We ran r²SCAN on cubic Mn₂W (space group Fd3̄m, #227) and found that its volume of the conventional unit cell is 291.9 Å³ and its number of formula units Z is 8.
When ScGe2TaO8 (space group I-4m2) is calculated with GGA-PBEsol, the volume of the conventional unit cell (24 atoms) is 268.4 Å³.